Crystal, Space group, Method, Remark, Result
CaZnAsH, R-3m, N12, -, volume of the conventional unit cell (hexagonal axes) 413.3 Å³; number of formula units Z 6; volume per atom 17.22 Å³
CrAu4Mg3, I4/mmm, BEEF-vdW, not the ground state, volume of the conventional unit cell 292.0 Å³; number of atoms in the cell 16
Sr4SnSe5, I4, r2SCAN+rVV10, -, volume of the conventional unit cell 600.4 Å³; number of formula units Z 2
K3NaFeCl6, P21/m, r2SCAN+U+rVV10, -, volume of the conventional unit cell (Z = 2) 881.5 Å³
CaAl2ThO6, P21/m, DFT-r2SCAN, -, volume of the conventional unit cell 210.2 Å³; number of atoms in the cell 20
NiV2O6, P-1, DFT-r2SCAN, -, volume of the conventional unit cell (Z = 3) 289.2 Å³
Mg2HfZn3, P4/mmm, PET-OMAD-S (machine-learned potential), -, volume of the conventional unit cell (Z = 1) 102.3 Å³
La2Pd12Si7, P-3, DFT-r2SCAN, -, volume of the conventional unit cell (Z = 1) 339.4 Å³; volume per atom 16.16 Å³
MgZnCdSnSe4, I-4, Hartree-Fock, -, volume of the conventional unit cell 498.6 Å³; number of atoms in the cell 16
RhCu, Pm-3m, HSE12, -, volume of the conventional unit cell 25.71 Å³; number of atoms in the cell 2
Be15Zr6Fe8, Fm-3m, DFT-PBE, -, volume of the conventional unit cell 1353 Å³; number of formula units Z 4; volume per atom 11.66 Å³
MgSn2Cl6, R3, r2SCAN+rVV10, -, volume of the conventional unit cell (hexagonal axes) 727.6 Å³; number of formula units Z 3; volume per atom 26.95 Å³
Rb3VTe2Se2, Fmm2, r2SCAN+rVV10, -, volume of the conventional unit cell (Z = 4) 1204 Å³
Be2Cd2SeTe3, Amm2, DFT-r2SCAN, -, volume of the conventional unit cell 431.2 Å³; number of formula units Z 2
Na3TlPa2Te6, C2/m, r2SCAN+rVV10, -, volume of the conventional unit cell 802.1 Å³; number of formula units Z 2
NbCr2Se2S4, Cm, r2SCAN+rVV10, -, volume of the conventional unit cell (Z = 2) 352.0 Å³